Computed values

ScFClI (R3m)
functional: rVV10
unit cell volume (hexagonal axes, 12 atoms): 265.8 Å³